DFT results

ordered SnSe0.5S0.5 [Pmc2_1] | r2SCAN+rVV10 | nearest-neighbour bond length d(Sn–S) 2.62 Å | nearest-neighbour bond length d(Sn–Se) 2.75 Å